DFT results

- Na4Sn2Sb2IBr in R3m: HSE06+D3 ΔHf -0.8 eV/atom
- Sn2Te3 in Pnma, (102) surface, ending in Te over Sn and, on the other side, ending in Sn over 2 Te: r²SCAN+rVV10 mean E_surf 0.27 J/m², mean direction-averaged surface stress (tensile positive) 0.1 N/m
- AgInGa₂ in No. 123, neutral In-on-Ag antisite defect (In_Ag), 32-atom cell: DFT-r2SCAN density of electronic states g(E) within roughly 0.4 eV on either side of the Fermi level 0.347 states/eV per atom
- Ga₂Al₄P₃Sb₃ in No. 115, P-4m2 order with 22% unlike pairs: AM05 orientationally averaged effective hole mass (harmonic average) 0.186 mₑ
- Sr2Ag5Zn2 in P4/mmm: DFT-r2SCAN Sr-4d N(EF) per eV per Sr atom 0.60, Ag-4d N(EF) per eV per Ag atom 0.031, Zn-3d N(EF) per eV per Zn atom 0.006
- CsKCuBr₄ in No. 11: r²SCAN+U+rVV10 ΔHf -1.3 eV/atom
- MoFe4Ni in F-43m: DFT-r2SCAN magnetic moment per atom 1.3 μB/atom
- LaY2Rh3 in P-3m1: DFT-r2SCAN R at λ = 450 nm 42 %, R at λ = 550 nm 42 %, R at λ = 633 nm 49 %, R at λ = 650 nm 51 %
- Hf3Au2 in I4/mmm: DFT-HSE06 density of electronic states g(E) within roughly 0.2 eV on either side of the Fermi level 0.822 states/eV per atom, Voigt–Reuss–Hill shear modulus 59.44 GPa, isotropic Young's modulus in the Voigt–Reuss–Hill (VRH) scheme 155.1 GPa, elastic stiffness constant C11 185.4 GPa, elastic stiffness constant C12 101.1 GPa, elastic stiffness constant C13 113.0 GPa
- LiUNbO₆ in No. 14, at 300 K: DFT-r2SCAN phonon thermal conductivity along the a axis 2.0 W/(m·K), lattice contribution to the b-axis thermal conductivity 3.9 W/(m·K), c-axis lattice thermal conductivity 4.2 W/(m·K)
- Sc₂MgPd₂ in No. 127: DFT-r2SCAN R at λ = 450 nm 45 %, R at λ = 550 nm 54 %, R at λ = 633 nm 58 %, R at λ = 650 nm 59 %
- ScZr₄N₅ in No. 87: DFT-r2SCAN λ at the reflectance dip 400 nm, reflectance R(λ_dip) 6 %
- CaNiPdSi₂ in No. 119: DFT-r2SCAN shear modulus of elasticity 53.5 GPa, Young's modulus of elasticity 139 GPa, lateral contraction ratio ν 0.30, density ρ 5.33 g/cm³, bulk modulus 114 GPa, universal anisotropy factor AU 0.22
- Zr6BSb2 in P-62m: DFT-r2SCAN Zr-4d N(EF) per eV per Zr atom 0.41, B-2p N(EF) per eV per B atom 0.044, Sb-5s N(EF) per eV per Sb atom 0.002, Sb-5p N(EF) per eV per Sb atom 0.067
- Ga₇As₅Sb₂ in No. 119: GFN1-xTB (tight binding) frequency of the lowest Γ-point optical mode (negative values denote imaginary frequencies) 28.75 cm⁻¹
- Ba₃Cu₃Sc₄O₁₂ in No. 140, at 600 K: DFT-r2SCAN grain-interior phonon thermal conductivity parallel to a at 100 nm grain size 1.3 W/(m·K), intragrain lattice thermal conductivity along b for a grain size of 100 nm 1.3 W/(m·K), phonon thermal conductivity in the c direction inside one 100 nm grain 1.6 W/(m·K)
- V₂(SO₄)₃ in No. 15: r²SCAN+U stiffness matrix element C46 4.3 GPa
- amorphous Sb40As7Se53: r²SCAN with HSE06's shift (remark: a learned potential made the glass) refractive index n at λ = 1550 nm 3.515
- Zn₂PN₃ in No. 36: r²SCAN+rVV10 bulk modulus K 200 GPa
- C10H8O4 in P-1: r²SCAN+rVV10 closest H–O contact distance 0.99 angstrom, closest C–H contact distance 1.08 angstrom, closest C–O contact distance 1.24 angstrom, nearest-neighbour spacing d(C–C) 1.37 angstrom
- BaIrIn2 in Cmcm: DFT-r2SCAN (remark: without LO-TO splitting) highest optical phonon frequency at Γ 152 cm⁻¹
- Ni₃PdCu in No. 12: DFT-r2SCAN resistivity–mean free path product along the worst axis 11.6 ×10⁻¹⁶ Ω m², degree of transport spin polarisation 66 %
- Ti₃FeCo₂ in No. 123: DFT-r2SCAN ΔHf -0.4 eV/atom
- Sr2MgGa7 in P-4m2: DFT-r2SCAN ΔHf -0.5 eV/atom